First-principles data

HSE06+D3 run on ZrBr2 (No. 194) finished: unit cell volume (6 atoms) = 140.3 Å³
DFT (PBEsol) run on TlHg3 (No. 221) finished: unit cell volume = 101.5 Å³, number of formula units Z = 1
DFT (PBE) run on Hf3WO8 (No. 115) finished: unit cell volume = 132.3 Å³, number of atoms in the cell = 12, volume per atom = 11.03 Å³
HSE06 hybrid DFT run on Pr3BiO6 (No. 148) finished: unit cell volume (hexagonal axes) = 1055 Å³, number of atoms in the cell = 60
r²SCAN+U run on CrNbO4 (No. 12) finished: unit cell volume (48 atoms) = 593.8 Å³
CAM-B3LYP+SOC run on SbGa3Se4Te2 (No. 8) finished: unit cell volume (20 atoms) = 637.9 Å³
r²SCAN+SOC run on BaZrAs2 (No. 194) finished: unit cell volume (Z = 2) = 214.4 Å³
r²SCAN+U run on CsInNpF6 (P312) finished: unit cell volume = 225.1 Å³, number of formula units Z = 1
optPBE-vdW run on ordered Hf3Te0.75S0.25 (No. 1) finished: unit cell volume = 346.3 Å³, number of atoms in the cell = 16
DFT (PBEsol) run on Mn3PtAs (No. 115) finished: unit cell volume (Z = 1) = 87.91 Å³
PET-MAD-S 1.6 (machine-learned potential) run on YInGaN3 (No. 44) finished: unit cell volume (12 atoms) = 147.1 Å³, volume per atom = 12.26 Å³
r²SCAN+rVV10 run on P8S3 (No. 146) finished: unit cell volume (hexagonal axes, 33 atoms) = 830.9 Å³, volume per atom = 25.18 Å³
MACE-MPA-0 (machine-learned potential) run on WC-type HfS (No. 187) finished: unit cell volume (Z = 1) = 34.32 Å³
r2SCAN meta-GGA run on ScPtAs (F-43m) finished: unit cell volume (12 atoms) = 227.3 Å³, volume per atom = 18.94 Å³
MS-B86bl run on CdTa2O6 (C2/m) finished: unit cell volume (18 atoms) = 248.6 Å³, volume per atom = 13.81 Å³
r2SCAN meta-GGA run on FeNiPd7 (Fmm2) finished: unit cell volume (36 atoms) = 512.8 Å³
HSE06 hybrid DFT run on Sc2PSe (No. 59) finished: unit cell volume (Z = 2) = 155.4 Å³
MS2 run on Cs2PdSe8 (No. 142) finished: unit cell volume = 3040 Å³, number of formula units Z = 8
r2SCAN meta-GGA run on Mg3YAu4 (No. 123) finished: unit cell volume (8 atoms) = 153.0 Å³
vdW-DF-C09 run on Ta2ReS6 (No. 8) finished: unit cell volume (Z = 2) = 319.1 Å³
r2SCAN meta-GGA run on SrCu4Sn2 (I4/mcm) finished: unit cell volume (28 atoms) = 518.0 Å³
r²SCAN+SOC run on Sc4N3 (I4/mmm) finished: unit cell volume = 183.7 Å³, number of atoms in the cell = 14
r2SCAN meta-GGA run on NbZr2N (Immm) finished: unit cell volume (Z = 2) = 138.2 Å³, volume per atom = 17.28 Å³
N12 run on Si3GeC4 (Amm2) finished: unit cell volume = 174.1 Å³, number of atoms in the cell = 16